Computed values

| Crystal | Symmetry | Theory | Result |
|---|---|---|---|
| MgSnO$_{3}$ | P2$_{1}$/m | r2SCAN | unit cell volume 130.6 Å³; number of atoms in the cell 10; volume per atom 13.06 Å³ |
| YSbS$_{3}$ | P2$_{1}$/m | r2SCAN | unit cell volume 233.4 Å³; number of atoms in the cell 10 |
| TiCrAs | P$\bar{6}$2m | r2SCAN | conventional cell volume 134.4 Å³; number of atoms in the cell 9 |
| Y$_{2}$Ag | Pnma | r2SCAN | unit-cell volume (Z = 4) 325.7 Å³ |